Crystal & Symmetry & Functional & Result \\
\hline
C$_6$H$_4$Br$_2$O & P2$_1$/c & r2SCAN+rVV10 & density-of-states mass of conduction electrons 3.5 m_0; effective conduction band density of states (300 K) 1.7e+20 cm^-3; energy of the next conduction band above the lowest one 0.00 eV; effective mass (holes) 4.9 m_0; valence-band density-of-states effective mass 6.2 m_0; valence-band effective DOS at 300 K 3.9e+20 cm^-3 \\
cesium copper bromide CsCuBr$_3$ & C222$_1$ & r2SCAN+rVV10 & density-of-states mass of conduction electrons 6.1 m_0; effective conduction band density of states (300 K) 3.8e+20 cm^-3; splitting between the lowest CB and the next like-spin CB 0.00 eV; effective mass (holes) 2.3 m_0; valence-band density-of-states effective mass 2.3 m_0; valence-band effective DOS at 300 K 8.8e+19 cm^-3 \\
PuPr$_2$N$_4$ & Pbam & r2SCAN & density-of-states mass of conduction electrons 5.5 m_0; effective conduction band density of states (300 K) 3.2e+20 cm^-3; splitting between the lowest CB and the next like-spin CB 0.00 eV; effective mass (holes) 10 m_0; valence-band density-of-states effective mass 16 m_0; valence-band effective DOS at 300 K 1.6e+21 cm^-3 \\
francium neodymium selenide FrNdSe$_2$ & R$\bar{3}$m & r2SCAN+rVV10 & density-of-states mass of conduction electrons 1.2 m_0; effective conduction band density of states (300 K) 3.2e+19 cm^-3; energy of the next conduction band above the lowest one 2.09 eV; effective mass (holes) 0.86 m_0; valence-band density-of-states effective mass 1.7 m_0; valence-band effective DOS at 300 K 5.7e+19 cm^-3 \\
rubidium neodymium terbium selenide Rb$_3$NdTb$_2$Se$_6$ & C2/m & r2SCAN+rVV10 & density-of-states mass of conduction electrons 1.3 m_0; effective conduction band density of states (300 K) 3.8e+19 cm^-3; energy of the next conduction band above the lowest one 0.34 eV; effective mass (holes) 0.74 m_0; valence-band density-of-states effective mass 1.4 m_0; valence-band effective DOS at 300 K 4.3e+19 cm^-3 \\
strontium magnesium antimonide SrMg$_5$Sb$_4$ & P$\bar{3}$m1 & r2SCAN+rVV10 & density-of-states mass of conduction electrons 1.4 m_0; effective conduction band density of states (300 K) 4.2e+19 cm^-3; energy of the next conduction band above the lowest one 0.28 eV; effective mass (holes) 0.32 m_0; valence-band density-of-states effective mass 0.45 m_0; valence-band effective DOS at 300 K 7.6e+18 cm^-3 \\
radium tin sulfide RaSn$_3$S$_4$ & Pm & r2SCAN+rVV10 & density-of-states mass of conduction electrons 0.71 m_0; effective conduction band density of states (300 K) 1.5e+19 cm^-3; energy of the next conduction band above the lowest one 0.25 eV; effective mass (holes) 0.54 m_0; valence-band density-of-states effective mass 0.94 m_0; valence-band effective DOS at 300 K 2.3e+19 cm^-3 \\
UIBr$_6$ & C2/m & r2SCAN+rVV10 & density-of-states mass of conduction electrons 3.5 m_0; effective conduction band density of states (300 K) 1.6e+20 cm^-3; splitting between the lowest CB and the next like-spin CB 0.06 eV; energy of the opposite-spin conduction band minimum above the CBM 0.31 eV; valence-band density-of-states effective mass 17 m_0; valence-band effective DOS at 300 K 1.7e+21 cm^-3 \\
Na$_4$CaGe$_2$Se$_6$ & C2 & r2SCAN+rVV10 & density-of-states mass of conduction electrons 1.3 m_0; effective conduction band density of states (300 K) 3.7e+19 cm^-3; energy of the next conduction band above the lowest one 1.20 eV; effective mass (holes) 1.8 m_0; valence-band density-of-states effective mass 3.5 m_0; valence-band effective DOS at 300 K 1.6e+20 cm^-3 \\
SrS$_3$O$_9$ & P2$_1$ & r2SCAN & density-of-states mass of conduction electrons 17 m_0; effective conduction band density of states (300 K) 1.8e+21 cm^-3; energy of the next conduction band above the lowest one 0.00 eV; effective mass (holes) 12 m_0; valence-band density-of-states effective mass 8.3 m_0; valence-band effective DOS at 300 K 6e+20 cm^-3 \\
La2GdSbO7 & Imma & r2SCAN & density-of-states mass of conduction electrons 0.55 m_0; effective conduction band density of states (300 K) 1e+19 cm^-3; splitting between the lowest CB and the next like-spin CB 1.26 eV; effective mass (holes) 1.7 m_0; valence-band density-of-states effective mass 2.1 m_0; valence-band effective DOS at 300 K 7.5e+19 cm^-3 \\
C$_{11}$H$_{13}$BrO & P2$_1$ & r2SCAN+rVV10 & density-of-states mass of conduction electrons 4.3 m_0; effective conduction band density of states (300 K) 2.2e+20 cm^-3; energy of the next conduction band above the lowest one 0.05 eV; effective mass (holes) 4.3 m_0; valence-band density-of-states effective mass 7.6 m_0; valence-band effective DOS at 300 K 5.2e+20 cm^-3 \\
barium bismuth fluoride Ba$_3$Bi$_2$F$_{12}$ & P1 & r2SCAN & density-of-states mass of conduction electrons 2.5 m_0; effective conduction band density of states (300 K) 9.9e+19 cm^-3; energy of the next conduction band above the lowest one 0.18 eV; effective mass (holes) 12 m_0; valence-band density-of-states effective mass 8.1 m_0; valence-band effective DOS at 300 K 5.8e+20 cm^-3 \\
barium indium tantalum oxide Ba$_4$InTaO$_8$ & Cmmm & r2SCAN & density-of-states mass of conduction electrons 0.59 m_0; effective conduction band density of states (300 K) 1.1e+19 cm^-3; energy of the next conduction band above the lowest one 0.52 eV; effective mass (holes) 2.3 m_0; valence-band density-of-states effective mass 2.4 m_0; valence-band effective DOS at 300 K 9.3e+19 cm^-3 \\
C$_{11}$H$_{13}$BrO$_3$ & C2 & r2SCAN+rVV10 & density-of-states mass of conduction electrons 4.8 m_0; effective conduction band density of states (300 K) 2.7e+20 cm^-3; energy of the next conduction band above the lowest one 0.03 eV; effective mass (holes) 18 m_0; valence-band density-of-states effective mass 9.2 m_0; valence-band effective DOS at 300 K 7e+20 cm^-3 \\
double half-Heusler Ti$_2$FeNiSb$_2$ & - & r2SCAN & density-of-states mass of conduction electrons 1.9 m_0; effective conduction band density of states (300 K) 6.7e+19 cm^-3; energy of the next conduction band above the lowest one 0.00 eV; effective mass (holes) 2.1 m_0; valence-band density-of-states effective mass 6.8 m_0; valence-band effective DOS at 300 K 4.4e+20 cm^-3 \\
iron titanium oxide FeTiO$_3$ & P1 & r2SCAN+U & density-of-states mass of conduction electrons 11 m_0; effective conduction band density of states (300 K) 9.3e+20 cm^-3; splitting between the lowest CB and the next like-spin CB 0.01 eV; effective mass (holes) 27 m_0; valence-band density-of-states effective mass 17 m_0; valence-band effective DOS at 300 K 1.8e+21 cm^-3 \\
manganese fluoride Mn$_3$F$_{10}$ & P$\bar{1}$ & r2SCAN+U & density-of-states mass of conduction electrons 4.7 m_0; effective conduction band density of states (300 K) 2.5e+20 cm^-3; splitting between the lowest CB and the next like-spin CB 0.27 eV; effective mass (holes) 0.77 m_0; valence-band density-of-states effective mass 1.3 m_0; valence-band effective DOS at 300 K 3.9e+19 cm^-3 \\
KHgI$_3$·H$_2$O & Pna2$_1$ & r2SCAN+rVV10 & density-of-states mass of conduction electrons 0.33 m_0; effective conduction band density of states (300 K) 4.7e+18 cm^-3; energy of the next conduction band above the lowest one 0.13 eV; effective mass (holes) 1.1 m_0; valence-band density-of-states effective mass 1.2 m_0; valence-band effective DOS at 300 K 3.2e+19 cm^-3 \\
B2P2N2Br4Cl6 & Cmce & r2SCAN+rVV10 & density-of-states mass of conduction electrons 5.9 m_0; effective conduction band density of states (300 K) 3.6e+20 cm^-3; energy of the next conduction band above the lowest one 0.00 eV; effective mass (holes) 9.7 m_0; valence-band density-of-states effective mass 14 m_0; valence-band effective DOS at 300 K 1.3e+21 cm^-3 \\
C9H12ClN3O3Zn & P-1 & r2SCAN+rVV10 & density-of-states mass of conduction electrons 4.2 m_0; effective conduction band density of states (300 K) 2.1e+20 cm^-3; energy of the next conduction band above the lowest one 0.22 eV; effective mass (holes) 6.6 m_0; valence-band density-of-states effective mass 6.4 m_0; valence-band effective DOS at 300 K 4.1e+20 cm^-3 \\
Fe3O2(PO4)2 & P21/c & r2SCAN+U & density-of-states mass of conduction electrons 9.9 m_0; effective conduction band density of states (300 K) 7.8e+20 cm^-3; splitting between the lowest CB and the next like-spin CB 1.26 eV; effective mass (holes) 9.1 m_0; valence-band density-of-states effective mass 12 m_0; valence-band effective DOS at 300 K 9.9e+20 cm^-3 \\
sodium neodymium titanium oxide NaNdTiO$_4$ & P4/nmm & r2SCAN & density-of-states mass of conduction electrons 2.4 m_0; effective conduction band density of states (300 K) 9.1e+19 cm^-3; energy of the next conduction band above the lowest one 0.00 eV; effective mass (holes) 4.8 m_0; valence-band density-of-states effective mass 12 m_0; valence-band effective DOS at 300 K 1e+21 cm^-3 \\
barium molybdenum nitride Ba$_3$MoN$_4$ & Pbca & r2SCAN & density-of-states mass of conduction electrons 1.6 m_0; effective conduction band density of states (300 K) 5e+19 cm^-3; energy of the next conduction band above the lowest one 0.00 eV; effective mass (holes) 9.9 m_0; valence-band density-of-states effective mass 8.8 m_0; valence-band effective DOS at 300 K 6.5e+20 cm^-3 \\
ABW-type CsAlSiO$_4$ & - & r2SCAN & density-of-states mass of conduction electrons 0.44 m_0; effective conduction band density of states (300 K) 7.2e+18 cm^-3; energy of the next conduction band above the lowest one 1.18 eV; effective mass (holes) 3.3 m_0; valence-band density-of-states effective mass 5.6 m_0; valence-band effective DOS at 300 K 3.3e+20 cm^-3 \\
I$_2$BrCl & Cmc2$_1$ & r2SCAN+rVV10 & density-of-states mass of conduction electrons 5.3 m_0; effective conduction band density of states (300 K) 3e+20 cm^-3; energy of the next conduction band above the lowest one 0.00 eV; effective mass (holes) 2.9 m_0; valence-band density-of-states effective mass 6.1 m_0; valence-band effective DOS at 300 K 3.8e+20 cm^-3 \\
Mn(IO$_3$)$_2$ & P2$_1$ & r2SCAN & density-of-states mass of conduction electrons 2.5 m_0; effective conduction band density of states (300 K) 1e+20 cm^-3; splitting between the lowest CB and the next like-spin CB 0.18 eV; effective mass (holes) 4.4 m_0; valence-band density-of-states effective mass 8.0 m_0; valence-band effective DOS at 300 K 5.6e+20 cm^-3 \\
La2MgZnS5 & Cmc21 & r2SCAN & density-of-states mass of conduction electrons 0.79 m_0; effective conduction band density of states (300 K) 1.8e+19 cm^-3; energy of the next conduction band above the lowest one 0.55 eV; effective mass (holes) 0.97 m_0; valence-band density-of-states effective mass 1.0 m_0; valence-band effective DOS at 300 K 2.5e+19 cm^-3 \\
Ba$_3$B$_2$N$_4$ & Immm & r2SCAN & density-of-states mass of conduction electrons 1.9 m_0; effective conduction band density of states (300 K) 6.7e+19 cm^-3; energy of the next conduction band above the lowest one 1.52 eV; effective mass (holes) 1.1 m_0; valence-band density-of-states effective mass 1.8 m_0; valence-band effective DOS at 300 K 6e+19 cm^-3 \\
Cs$_2$PdBr$_3$Cl & Amm2 & r2SCAN+rVV10 & density-of-states mass of conduction electrons 2.2 m_0; effective conduction band density of states (300 K) 8e+19 cm^-3; energy of the next conduction band above the lowest one 3.55 eV; effective mass (holes) 8.9 m_0; valence-band density-of-states effective mass 6.7 m_0; valence-band effective DOS at 300 K 4.3e+20 cm^-3 \\
C$_7$H$_8$N$_2$O$_3$ & Pnma & r2SCAN+rVV10 & density-of-states mass of conduction electrons 15 m_0; effective conduction band density of states (300 K) 1.5e+21 cm^-3; energy of the next conduction band above the lowest one 0.00 eV; effective mass (holes) 3.5 m_0; valence-band density-of-states effective mass 3.2 m_0; valence-band effective DOS at 300 K 1.5e+20 cm^-3 \\
sodium cerium holmium sulfide Na$_4$CeHo$_3$S$_8$ & R$\bar{3}$m & r2SCAN & density-of-states mass of conduction electrons 0.79 m_0; effective conduction band density of states (300 K) 1.8e+19 cm^-3; splitting between the lowest CB and the next like-spin CB 0.00 eV; energy of the opposite-spin conduction band minimum above the CBM 0.05 eV; valence-band density-of-states effective mass 19 m_0; valence-band effective DOS at 300 K 2e+21 cm^-3 \\